Computed values

When MgAs2 [I4122] is calculated with HSE06 + SOC, the intrinsic thermopower at 900 K with a scattering rate proportional to the density of states is -749 μV/K. When Ba2MgP2 [Cmc21] is calculated with r2SCAN + SOC, the intrinsic thermopower at 600 K with a scattering rate proportional to the density of states is -766 μV/K and the intrinsic thermopower at 900 K with a scattering rate proportional to the density of states is -589 μV/K. We ran r2SCAN + SOC on RuSbS [P2<sub>1</sub>/c] (remark: The undoped crystal's own electrons and holes change the coefficient by 10 μV/K or more up to 10¹⁹ per cm³ at 900 K, and the second set's often at heavier doping and lower temperature too. Those values hang on the gap, and on giving electrons and holes the same relaxation time. r2SCAN usually makes a gap too narrow. HSE06 gives these bands a gap of 1.49 eV) and found that its intrinsic thermopower at 600 K with a scattering rate proportional to the density of states is 108 μV/K and its intrinsic thermopower at 900 K with a scattering rate proportional to the density of states is 36 μV/K. We ran r2SCAN + SOC on GaSr<sub>3</sub>N<sub>3</sub> [P6<sub>3</sub>/m] (remark: The undoped crystal's own electrons and holes change the coefficient by 10 μV/K or more up to 10¹⁹ per cm³ at 900 K, and the second set's often at heavier doping and lower temperature too. Those values, of which some even have their sign reversed, hang on the gap, and on giving electrons and holes the same relaxation time. r2SCAN usually makes a gap too narrow. HSE06 gives these bands a gap of 1.43 eV) and found that its intrinsic thermopower at 600 K with a scattering rate proportional to the density of states is -696 μV/K and its intrinsic thermopower at 900 K with a scattering rate proportional to the density of states is -445 μV/K. We ran r2SCAN + SOC on Pt<sub>2</sub>BaS<sub>3</sub> [P4<sub>1</sub>2<sub>1</sub>2] (remark: The undoped crystal's own electrons and holes change the coefficient by 10 μV/K or more up to 10¹⁸ per cm³ at 900 K, and the second set's often at heavier doping and lower temperature too. Those values hang on the gap, and on giving electrons and holes the same relaxation time. r2SCAN usually makes a gap too narrow) and found that its intrinsic thermopower at 600 K with a scattering rate proportional to the density of states is 406 μV/K and its intrinsic thermopower at 900 K with a scattering rate proportional to the density of states is 61 μV/K. We ran r2SCAN + SOC on SnCdSbAs [Cc] (remark: The undoped crystal's own electrons and holes change the coefficient by 10 μV/K or more up to 10¹⁹ per cm³ at 300 K, up to 10¹⁹ at 600 K and up to 10²⁰ at 900 K, and the second set's often at heavier doping and lower temperature too. Those values, of which some even have their sign reversed, hang on the gap, and on giving electrons and holes the same relaxation time. r2SCAN usually makes a gap too narrow. HSE06 gives these bands a gap of 0.09 eV) and found that its intrinsic thermopower at 300 K with a scattering rate proportional to the density of states is -111 μV/K, its intrinsic thermopower at 600 K with a scattering rate proportional to the density of states is -69 μV/K and its intrinsic thermopower at 900 K with a scattering rate proportional to the density of states is -52 μV/K. When Ti<sub>3</sub>PtS<sub>8</sub> [R-3m] is calculated with HSE06 + SOC, the intrinsic thermopower at 600 K with a scattering rate proportional to the density of states is 299 μV/K and the intrinsic thermopower at 900 K with a scattering rate proportional to the density of states is 244 μV/K. When Ba<sub>2</sub>GeTe<sub>2</sub>Se<sub>2</sub> [P2<sub>1</sub>/m] is calculated with r2SCAN + SOC (remark: The undoped crystal's own electrons and holes change the coefficient by 10 μV/K or more up to 10¹⁸ per cm³ at 900 K, and the second set's often at heavier doping and lower temperature too. Those values hang on the gap, and on giving electrons and holes the same relaxation time. r2SCAN usually makes a gap too narrow. HSE06 gives these bands a gap of 1.42 eV), the intrinsic thermopower at 600 K with a scattering rate proportional to the density of states is 423 μV/K and the intrinsic thermopower at 900 K with a scattering rate proportional to the density of states is 190 μV/K. When AlInSrTe<sub>4</sub> [P4/nbm] is calculated with r2SCAN + SOC (remark: The undoped crystal's own electrons and holes change the coefficient by 10 μV/K or more up to 10¹⁸ per cm³ at 900 K, and the second set's often at heavier doping and lower temperature too. Those values hang on the gap, and on giving electrons and holes the same relaxation time. r2SCAN usually makes a gap too narrow. HSE06 gives these bands a gap of 1.27 eV), the intrinsic thermopower at 600 K with a scattering rate proportional to the density of states is -819 μV/K and the intrinsic thermopower at 900 K with a scattering rate proportional to the density of states is -550 μV/K. We ran HSE06 + SOC on SnAuAs [C2] and found that its intrinsic thermopower at 300 K with a scattering rate proportional to the density of states is 100 μV/K, its intrinsic thermopower at 600 K with a scattering rate proportional to the density of states is 69 μV/K and its intrinsic thermopower at 900 K with a scattering rate proportional to the density of states is 52 μV/K. When PtS<sub>2</sub> [R-3m] is calculated with r2SCAN + SOC (remark: The undoped crystal's own electrons and holes change the coefficient by 10 μV/K or more up to 10¹⁸ per cm³ at 900 K, and the second set's often at heavier doping and lower temperature too. Those values hang on the gap, and on giving electrons and holes the same relaxation time. r2SCAN usually makes a gap too narrow. HSE06 gives these bands a gap of 2.11 eV), the intrinsic thermopower at 900 K with a scattering rate proportional to the density of states is -744 μV/K. We ran HSE06 + SOC on FeNbSb half-Heusler and found that its intrinsic thermopower at 900 K with a scattering rate proportional to the density of states is -676 μV/K. When tetragonal InAgS<sub>2</sub> is calculated with r2SCAN + SOC (remark: The undoped crystal's own electrons and holes change the coefficient by 10 μV/K or more up to 10¹⁸ per cm³ at 900 K, and the second set's often at heavier doping and lower temperature too. Those values hang on the gap, and on giving electrons and holes the same relaxation time. r2SCAN usually makes a gap too narrow. HSE06 gives these bands a gap of 1.48 eV), the intrinsic thermopower at 600 K with a scattering rate proportional to the density of states is -675 μV/K and the intrinsic thermopower at 900 K with a scattering rate proportional to the density of states is -438 μV/K. When RuGa2 [Fddd] is calculated with HSE06 + SOC, the intrinsic thermopower at 600 K with a scattering rate proportional to the density of states is 450 μV/K and the intrinsic thermopower at 900 K with a scattering rate proportional to the density of states is 291 μV/K. We ran HSE06 + SOC on Pt<sub>2</sub>HfMgSb<sub>2</sub> [I-42d] and found that its intrinsic thermopower at 300 K with a scattering rate proportional to the density of states is -112 μV/K, its intrinsic thermopower at 600 K with a scattering rate proportional to the density of states is -68 μV/K and its intrinsic thermopower at 900 K with a scattering rate proportional to the density of states is -43 μV/K. When V<sub>2</sub>PdO<sub>6</sub> [C2/c] is calculated with r2SCAN + SOC (remark: The undoped crystal's own electrons and holes change the coefficient by 10 μV/K or more up to 10¹⁸ per cm³ at 600 K and up to 10¹⁹ at 900 K, and the second set's often at heavier doping and lower temperature too. Those values hang on the gap, and on giving electrons and holes the same relaxation time. r2SCAN usually makes a gap too narrow. HSE06 gives these bands a gap of 1.99 eV), the intrinsic thermopower at 600 K with a scattering rate proportional to the density of states is 246 μV/K and the intrinsic thermopower at 900 K with a scattering rate proportional to the density of states is 258 μV/K. We ran HSE06 + SOC on GaSrGeH [P3m1] and found that its intrinsic thermopower at 600 K with a scattering rate proportional to the density of states is 372 μV/K and its intrinsic thermopower at 900 K with a scattering rate proportional to the density of states is 135 μV/K. When ZnCu<sub>2</sub>SiTeSe<sub>3</sub> [Cm] is calculated with r2SCAN + SOC (remark: The undoped crystal's own electrons and holes change the coefficient by 10 μV/K or more up to 10¹⁸ per cm³ at 600 K and up to 10¹⁹ at 900 K, and the second set's often at heavier doping and lower temperature too. Those values, of which some even have their sign reversed, hang on the gap, and on giving electrons and holes the same relaxation time. r2SCAN usually makes a gap too narrow. HSE06 gives these bands a gap of 1.27 eV), the intrinsic thermopower at 600 K with a scattering rate proportional to the density of states is -519 μV/K and the intrinsic thermopower at 900 K with a scattering rate proportional to the density of states is -348 μV/K. We ran r2SCAN + SOC on NiSrC<sub>2</sub> [Amm2] (remark: The undoped crystal's own electrons and holes change the coefficient by 10 μV/K or more up to 10¹⁹ per cm³ at 300 K, up to 10²⁰ at 600 K and up to 10²¹ at 900 K, and the second set's often at heavier doping and lower temperature too. Those values, of which some even have their sign reversed, hang on the gap, and on giving electrons and holes the same relaxation time. r2SCAN usually makes a gap too narrow. HSE06 gives these bands a gap of 0.51 eV) and found that its intrinsic thermopower at 300 K with a scattering rate proportional to the density of states is 60 μV/K, its intrinsic thermopower at 600 K with a scattering rate proportional to the density of states is -1 μV/K and its intrinsic thermopower at 900 K with a scattering rate proportional to the density of states is -34 μV/K. When HoPdBi [F-43m] is calculated with r2SCAN + SOC (remark: The undoped crystal's own electrons and holes change the coefficient by 10 μV/K or more up to 10¹⁹ per cm³ at 300 K, up to 10²⁰ at 600 K and up to 10²⁰ at 900 K, and the second set's often at heavier doping and lower temperature too. Those values, of which some even have their sign reversed, hang on the gap, and on giving electrons and holes the same relaxation time. In the DFT code and without spin-orbit coupling, HSE06 gives these bands a gap of 0.15 eV), the intrinsic thermopower at 600 K with a scattering rate proportional to the density of states is 37 μV/K and the intrinsic thermopower at 900 K with a scattering rate proportional to the density of states is 53 μV/K. When hexagonal antiperovskite Ba<sub>3</sub>SbN is calculated with HSE06 + SOC, the intrinsic thermopower at 900 K with a scattering rate proportional to the density of states is 402 μV/K. We ran r2SCAN + SOC on HfSe2 [R-3m] (remark: The undoped crystal's own electrons and holes change the coefficient by 10 μV/K or more up to 10¹⁸ per cm³ at 600 K and up to 10¹⁹ at 900 K, and the second set's often at heavier doping and lower temperature too. Those values hang on the gap, and on giving electrons and holes the same relaxation time. r2SCAN usually makes a gap too narrow. HSE06 gives these bands a gap of 0.83 eV) and found that its intrinsic thermopower at 300 K with a scattering rate proportional to the density of states is 671 μV/K, its intrinsic thermopower at 600 K with a scattering rate proportional to the density of states is 295 μV/K and its intrinsic thermopower at 900 K with a scattering rate proportional to the density of states is 162 μV/K. When AlCdCuS<sub>3</sub> [Cm] is calculated with r2SCAN + SOC (remark: The undoped crystal's own electrons and holes change the coefficient by 10 μV/K or more up to 10¹⁸ per cm³ at 900 K, and the second set's often at heavier doping and lower temperature too. Those values hang on the gap, and on giving electrons and holes the same relaxation time. r2SCAN usually makes a gap too narrow. HSE06 gives these bands a gap of 1.93 eV), the intrinsic thermopower at 600 K with a scattering rate proportional to the density of states is -875 μV/K and the intrinsic thermopower at 900 K with a scattering rate proportional to the density of states is -580 μV/K. We ran r2SCAN + SOC on Ca2MgAsP [Cmc21] and found that its intrinsic thermopower at 900 K with a scattering rate proportional to the density of states is -827 μV/K. When LaS<sub>2</sub> [Pnma] is calculated with r2SCAN + SOC (remark: The undoped crystal's own electrons and holes change the coefficient by 10 μV/K or more up to 10¹⁸ per cm³ at 900 K, and the second set's often at heavier doping and lower temperature too. Those values hang on the gap, and on giving electrons and holes the same relaxation time. r2SCAN usually makes a gap too narrow. HSE06 gives these bands a gap of 1.30 eV), the intrinsic thermopower at 600 K with a scattering rate proportional to the density of states is -721 μV/K and the intrinsic thermopower at 900 K with a scattering rate proportional to the density of states is -488 μV/K. We ran r2SCAN + SOC on AgSbO<sub>3</sub> [Fd-3m] (remark: The undoped crystal's own electrons and holes change the coefficient by 10 μV/K or more up to 10¹⁸ per cm³ at 600 K and up to 10¹⁹ at 900 K, and the second set's often at heavier doping and lower temperature too. Those values, of which some even have their sign reversed, hang on the gap, and on giving electrons and holes the same relaxation time. r2SCAN usually makes a gap too narrow. HSE06 gives these bands a gap of 2.00 eV; The holes are so heavy that they may hop rather than move in bands, which the calculation assumes) and found that its intrinsic thermopower at 600 K with a scattering rate proportional to the density of states is -629 μV/K and its intrinsic thermopower at 900 K with a scattering rate proportional to the density of states is -393 μV/K. When ZnAg<sub>2</sub>SiTe<sub>4</sub> [I-4] is calculated with HSE06 + SOC, the intrinsic thermopower at 900 K with a scattering rate proportional to the density of states is -522 μV/K. When rock-salt HfC is calculated with r2SCAN + SOC (remark: The undoped crystal's own electrons and holes change the coefficient by 10 μV/K or more up to 10²¹ per cm³ at 300 K, up to 10²¹ at 600 K and up to 10²¹ at 900 K, and the second set's often at heavier doping and lower temperature too. Those values, of which some even have their sign reversed, hang on the overlap, and on giving electrons and holes the same relaxation time. r2SCAN can close a real gap. HSE06 gives these bands no gap), the intrinsic thermopower at 300 K with a scattering rate proportional to the density of states is -7 μV/K, the intrinsic thermopower at 600 K with a scattering rate proportional to the density of states is -7 μV/K and the intrinsic thermopower at 900 K with a scattering rate proportional to the density of states is -9 μV/K. We ran r2SCAN + SOC on C [R-3m] (remark: The undoped crystal's own electrons and holes change the coefficient by 10 μV/K or more up to 10²⁰ per cm³ at 300 K, up to 10²⁰ at 600 K and up to 10²⁰ at 900 K, and the second set's often at heavier doping and lower temperature too. Those values, of which some even have their sign reversed, hang on the overlap, and on giving electrons and holes the same relaxation time. r2SCAN can close a real gap. HSE06 gives these bands no gap) and found that its intrinsic thermopower at 300 K with a scattering rate proportional to the density of states is -27 μV/K, its intrinsic thermopower at 600 K with a scattering rate proportional to the density of states is -21 μV/K and its intrinsic thermopower at 900 K with a scattering rate proportional to the density of states is -14 μV/K. When HfZnN<sub>2</sub> [I4<sub>1</sub>/amd] is calculated with r2SCAN + SOC, the intrinsic thermopower at 900 K with a scattering rate proportional to the density of states is -666 μV/K. We ran r2SCAN + SOC on CdCu<sub>2</sub>GeTe<sub>4</sub> [I-42m] (remark: The undoped crystal's own electrons and holes change the coefficient by 10 μV/K or more up to 10¹⁹ per cm³ at 300 K, up to 10²⁰ at 600 K and up to 10²⁰ at 900 K, and the second set's often at heavier doping and lower temperature too. Those values, of which some even have their sign reversed, hang on the gap, and on giving electrons and holes the same relaxation time. r2SCAN usually makes a gap too narrow. HSE06 gives these bands a gap of 0.48 eV) and found that its intrinsic thermopower at 300 K with a scattering rate proportional to the density of states is -89 μV/K, its intrinsic thermopower at 600 K with a scattering rate proportional to the density of states is -73 μV/K and its intrinsic thermopower at 900 K with a scattering rate proportional to the density of states is -57 μV/K. We ran HSE06 + SOC on CuInS2 [Pna21] and found that its intrinsic thermopower at 900 K with a scattering rate proportional to the density of states is -664 μV/K.